Task: estimate the DFT-PBEsol result for GaIn$_{4}$ScN$_{6}$ (C2/m).
Answer: heat of formation -0.21 eV per atom

Q: What does DFT-r2SCAN give for InFeO$_{3}$ (R3m)?
A: The modulus of elasticity in shear is 71 GPa and the Young's modulus is 190 GPa.

Task: estimate the DFT-PBEsol result for NbGaSrBaO$_{6}$ (R-3m) (2/2 SL) (remark: doubtful).
Answer: electron band mass 1.33 m0

Q: What does DFT-r2SCAN give for Pd5Zn2P (Pbam)?
A: The unscreened Drude plasma energy is 3.42 eV, the smallest principal value of unscreened ħω_p is 2.71 eV, the −ε$_{1}$/ε$_{2}$ at 633 nm is 0.25, the opaque-surface solar absorptance α$_{sol}$ is 40 %, the daylight transmission at 10 nm thickness is 24 % and the spectral width of the indefinite-permittivity range is 0.00 eV.

Task: estimate the DFT-PBEsol result for Ni$_{5}$ZrSc$_{4}$ (P4/mmm) (sheared by +1.5% between the [001] and [100] axes).
Answer: average DOS within approximately ±0.2 eV of the Fermi level 0.809 states/eV per atom, strain energy per atom 0.565 meV per atom and shear component of the stress tensor 0.771 GPa

Task: estimate the DFT-r2SCAN result for MoLuO$_{4}$Cl (P-1) (600 K).
Answer: frequency at 50% cumulative lattice thermal conductivity for 100 nm grains 52 1/cm and frequency at 90% cumulative lattice thermal conductivity for 100 nm grains 327 1/cm

Q: What does DFT-HSE06 give for ScPbRbBr$_{6}$ (P-31c)?
A: The theoretical band gap is 4.29 eV.

Task: estimate the DFT-r2SCAN result for Co$_{2}$MnB$_{4}$ (Immm).
Answer: volume 7.7 Å³ per atom